Formula  Space group  Functional  Result
monoclinic FeVF<sub>6</sub>  P2<sub>1</sub>/c  r2SCAN  unit cell volume 205.9 Å³; number of formula units Z 2; volume per atom 12.87 Å³
orthorhombic RuPdAl<sub>2</sub>  Cmmm  PBEsol  unit cell volume (Z = 2) 108.9 Å³
tetragonal K<sub>5</sub>Na<sub>3</sub>S<sub>4</sub>  I-42m  HSEsol  unit cell volume 691.4 Å³; number of formula units Z 2
monoclinic MoO<sub>2</sub>  P2<sub>1</sub>/c  PBE+U  unit cell volume 142.3 Å³; number of formula units Z 4
tetragonal CsNiO<sub>2</sub>  P4<sub>1</sub>2<sub>1</sub>2  HSE06  unit cell volume (16 atoms) 285.8 Å³
monoclinic TlPb<sub>2</sub>Cl<sub>4</sub>F<sub>3</sub>  C2/m  r²SCAN+rVV10  unit cell volume (Z = 2) 495.8 Å³
TaMo8  I4/mmm  PBEsol  unit cell volume (Z = 2) 280.3 Å³
delta-GaSe  P6<sub>3</sub>mc  r²SCAN+rVV10  unit cell volume 392.9 Å³; number of atoms in the cell 16; volume per atom 24.56 Å³
C10H6N2O4S2  P21/c  r²SCAN+rVV10  unit cell volume 526.6 Å³; number of formula units Z 2
NbTaGe  P4/nmm  OFR2  unit cell volume (6 atoms) 101.9 Å³
HfTiNbN3  I4mm  SevenNet-l3i5 (machine-learned potential)  unit cell volume (Z = 2) 130.6 Å³
scacchite (MnCl<sub>2</sub>)  -  r²SCAN+U  unit cell volume (hexagonal axes, 9 atoms) 218.0 Å³
cubic MoV  Pm-3m  vdW-DF2  unit cell volume (Z = 1) 30.64 Å³
tetragonal V<sub>5</sub>Mo<sub>4</sub>Rh  P4/mmm  PET-OMAD-S (machine-learned potential)  unit cell volume (10 atoms) 138.7 Å³
SrMgIn  P4/nmm  r2SCAN  unit cell volume (6 atoms) 187.1 Å³
WO3  P4/nmm  PET-OMAD-S (machine-learned potential)  unit cell volume 111.3 Å³; number of formula units Z 2
tetragonal ZrHg  P4/mmm  r²SCAN+rVV10  unit cell volume (2 atoms) 42.10 Å³
tetragonal ThCo<sub>2</sub>As<sub>2</sub>  P4/nmm  MACE-MPA-0 (machine-learned potential)  unit cell volume (10 atoms) 164.0 Å³
orthorhombic Sc<sub>2</sub>Ni<sub>3</sub>  Cmce  PBEsol  unit cell volume 293.1 Å³; number of formula units Z 4
tetragonal BaPbTi<sub>2</sub>O<sub>6</sub>  P4mm  MACE-MPA-0+D3(BJ) (machine-learned potential)  unit cell volume (Z = 1) 127.8 Å³
rhombohedral Li<sub>4</sub>Pa<sub>3</sub>PuS<sub>8</sub>  R-3m  r2SCAN  unit cell volume (hexagonal axes, Z = 3) 996.0 Å³; volume per atom 20.75 Å³
monoclinic Sb<sub>4</sub>S<sub>3</sub>Te<sub>3</sub>  C2/m  PBE+D3(BJ)  unit cell volume 564.5 Å³; number of atoms in the cell 20
rhombohedral MgCdO<sub>2</sub>  R-3m  r2SCAN  unit cell volume (hexagonal axes) 134.2 Å³; number of atoms in the cell 12
cubic Rb<sub>2</sub>HgF<sub>6</sub>  Fm-3m  r²SCAN+SOC  unit cell volume (36 atoms) 642.1 Å³